GGA-PBEsol run on In2La4O [I4/mmm, #139] finished: cell volume = 402.3 Å³, number of formula units Z = 2, volume per atom = 28.74 Å³
r²SCAN run on Mg31ZnO32 [P4/mmm] finished: unit cell volume = 595.8 Å³, number of atoms in the cell = 64
GGA-PBEsol run on Ru4IrCu3Al6 [Amm2] finished: cell volume V (28 atoms) = 365.2 Å³
r²SCAN run on Fe2Mn2V2GeSi [P-4m2, #115] finished: unit cell volume (8 atoms) = 89.12 Å³, volume per atom = 11.14 Å³
r2SCAN+rVV10 run on MnCoNiLi3O6 [C2, #5] finished: cell volume V = 197.5 Å³, number of atoms in the cell = 24, volume per atom = 8.230 Å³
r2SCAN+SOC run on Nb2W2Si3Ge [Pm, #6] finished: unit cell volume = 125.4 Å³, number of formula units Z = 1
r2SCAN+D3(BJ) run on MgSn5O6 [Cm] finished: conventional cell volume = 407.4 Å³, number of formula units Z = 2
optB88-vdW run on Al6ScLi [Fm-3m, #225] finished: unit-cell volume (32 atoms) = 553.5 Å³, volume per atom = 17.30 Å³